First-principles data

| Crystal | Space group | Method | Result |
|---|---|---|---|
| cubic antiperovskite Sr3SiO | Pm-3m | r2SCAN+rVV10 | unit cell volume (5 atoms) 126.1 Å³ |
| BaAlGaO4 | P1 | DFT-PBEsol | unit cell volume 213.0 Å³; number of atoms in the cell 14 |
| t-Te | - | r2SCAN+D3(BJ) | unit cell volume (3 atoms) 101.8 Å³ |
| CaWO3 | Pm-3m | DFT-r2SCAN | unit cell volume (5 atoms) 61.62 Å³ |